First-principles data

Ni2AuAl [P4/mmm]
functional: HISS
lowest optical phonon at the zone centre (negative if imaginary): 129.9 cm⁻¹

Au8Sb6Sn [P-1, No. 2]
functional: r²SCAN
mean Bader charge (Au): -0.42 e
mean Bader charge (Sn): 0.74 e
mean Bader charge (Sb): 0.43 e

Ca2CuF6 [Cmce, No. 64]
functional: r2SCAN+U
energy of formation: -3.47 eV per atom

vertical ZrNI/In2Se3-tet heterostructure of monolayers
functional: r2SCAN+rVV10 with HSE06 band edges
electron barrier from the lower sheet into the upper: -0.243 eV

SbY4Zn [F-43m, No. 216]
functional: r²SCAN
mean Bader basin volume (Y): 21.8 Å³
mean Bader basin volume (Zn): 35.9 Å³
mean Bader basin volume (Sb): 40.7 Å³

HfCu3 [Pmmn]
functional: r²SCAN
mean Bader basin volume (Hf): 13.2 Å³
mean Bader basin volume (Cu): 14.1 Å³

Ni2SnZr2 [P4_2/mnm, No. 136], (100) surface, 10.5 Å thick film
functional: SOGGA
work function: 3.60 eV

GeMg63N48Zn8 [P3, No. 143]
functional: HSE06
calculated band gap with spin-orbit coupling: 0.74 eV

NbNi12Ti3 [P4/mmm, No. 123]
functional: r²SCAN
mean interband ε2 from 800 to 2500 nm: 25

Ir6RuW5 [Immm, No. 71]
functional: r²SCAN
states at the Fermi level per eV per atom of its element (W 5d): 0.54
states at the Fermi level per eV per atom of its element (Ru 4d): 0.93
states at the Fermi level per eV per atom of its element (Ir 5d): 0.31

ZrIr [Pmma]
functional: LDA
calculated band gap: 0.00 eV

HI2K [P2_1/m, No. 11]
functional: r2SCANh
volume: 39.5 Å³ per atom

Pd(111) covered by cubic ZrO2(111) (distorted by relaxation)
functional: r2SCAN+rVV10
remark: an idealized interface; this method failed its lab check
inverse interface capacitance with frozen ions: 0.1 m²/F
added equivalent oxide thickness with frozen ions: 0.0 Å

Ca2ScZrSb4 [P2/m]
functional: r2SCAN+rVV10
interband ε2 (3 eV): 8.5
interband ε2 (5 eV): 7.7

AuNbZr [P4/nmm, No. 129]
functional: r²SCAN
mean Bader basin volume (Zr): 15.1 Å³
mean Bader basin volume (Nb): 20.6 Å³
mean Bader basin volume (Au): 22.0 Å³

amorphous Zn42Sn27W18Si13 oxide
functional: r2SCAN+rVV10
remark: a learned potential made the glass; this method failed its lab check; its conductivities tend to be low
Allen-Feldman thermal conductivity (100 K): 0.362 W/(m K)
Allen-Feldman thermal conductivity (150 K): 0.465 W/(m K)
Allen-Feldman thermal conductivity (200 K): 0.531 W/(m K)
Allen-Feldman thermal conductivity (250 K): 0.577 W/(m K)
Allen-Feldman thermal conductivity (400 K): 0.652 W/(m K)
Allen-Feldman thermal conductivity (500 K): 0.676 W/(m K)